Simulation summary

U₂Am₃O₁₀ (space group C2/m) was studied in r2SCAN+U, where its volume of the unit cell (Z = 2) equals 397.5 Å³.